Simulation summary

compound & space group & theory & ε$_{1}$ at 633 nm & absorptive part ε$_{2}$ of the complex permittivity for 633 nm light \\
\hline
hexagonal InBaSi & #194 & DFT (r2SCAN) & 11 & 16 \\
orthorhombic Ga$_{3}$Rh$_{2}$Ca & #63 & DFT (r2SCAN) & -4.3 & 12 \\
cubic Cr$_{2}$MoV & #216 & DFT (r2SCAN) & 17 & 37 \\
cubic AgSeF$_{6}$ & #225 & DFT (r2SCAN) & -2.3 & 0.53 \\
cubic In$_{3}$Zr & #221 & DFT (r2SCAN) & 0.21 & 20 \\
Co2Al & Cmmm & DFT (r2SCAN) & -6.6 & 15 \\
TiGa2 & Cmmm & DFT (r2SCAN) & 6.3 & 23 \\
tetragonal Sc$_{2}$Ce$_{2}$Si$_{2}$C & #139 & DFT (r2SCAN) & 6.5 & 14 \\
cubic ZnRuCoGe & #216 & DFT (r2SCAN) & -3.5 & 19 \\
orthorhombic Ga$_{3}$Ru$_{2}$Y$_{3}$ & #63 & DFT (r2SCAN) & -2.0 & 22 \\
orthorhombic Pt$_{5}$Rh$_{6}$Ru & #71 & DFT (r2SCAN) & -32 & 29 \\
Sr2Au4In3 & Cmce & DFT (r2SCAN) & -18 & 16 \\
tetragonal Sn$_{4}$Au$_{3}$IrBa$_{2}$ & #115 & DFT (r2SCAN) & -7.9 & 12 \\
trigonal AmNp$_{2}$O$_{6}$ & #164 & r²SCAN+U & 4.7 & 2.9 \\
rhombohedral Zn$_{3}$AgCa$_{4}$ & #166 & DFT (r2SCAN) & -3.4 & 4.7 \\
VMnCoIr & Pmmm & DFT (r2SCAN) & 11 & 29 \\
MgIr & Cmmm & DFT (r2SCAN) & -3.2 & 20 \\
cubic IrMnCrV & #216 & DFT (r2SCAN) & 14 & 34 \\
YSc2RhPd2Sn3 & Amm2 & DFT (r2SCAN) & 13 & 23 \\
rhombohedral SnIr$_{3}$Ca$_{2}$ & #166 & DFT (r2SCAN) & -16 & 20 \\
orthorhombic Al$_{6}$GaAg$_{2}$ & #71 & DFT (r2SCAN) & -31 & 27 \\
rhombohedral ZnPtIr$_{2}$Sc$_{4}$ & #166 & DFT (r2SCAN) & -3.7 & 9.9 \\
Ti2TaB6 & P6/mmm & DFT (r2SCAN) & 0.42 & 19 \\
rock-salt NdSe & Fm-3m & r²SCAN+rVV10 & -5.0 & 1.6 \\
orthorhombic Sn$_{2}$IrLa & #71 & DFT (r2SCAN) & 8.6 & 15 \\
monoclinic Sc$_{4}$SiAsS$_{2}$ & #10 & DFT (r2SCAN) & 6.0 & 12 \\
rhombohedral Al$_{2}$Pt$_{4}$MgLa & #166 & DFT (r2SCAN) & -13 & 21 \\
orthorhombic Cd$_{2}$PtBa & #63 & DFT (r2SCAN) & -3.0 & 18 \\
MgZn2-type Tc$_{2}$Dy & - & DFT (r2SCAN) & -7.6 & 30 \\
orthorhombic Al$_{2}$Zn$_{10}$Ca & #69 & DFT (r2SCAN) & -22 & 40 \\
orthorhombic RuMnCr & #74 & DFT (r2SCAN) & -5.9 & 43 \\
hexagonal Ti$_{2}$ZrHf$_{6}$ & #191 & DFT (r2SCAN) & 4.1 & 24 \\